We ran HSE06, as a correction to r2SCAN+rVV10 on a (0001)-oriented surface of trigonal Cd2Co(BF4)2F6 in No. 147 and found that its surface ionization energy (HSE06) is 12.51 eV and its surface hybrid-functional (HSE06) electron affinity at the most stable facet is 8.83 eV. When a (0001)-oriented surface of rhombohedral LiMg10O9(OH)F2 in No. 166 (against: CdTe) is calculated with HSE06, as a correction to r2SCAN+rVV10, the surface ionization energy (HSE06) is 9.20 eV and the surface electron affinity χ calculated with HSE06 is 2.79 eV.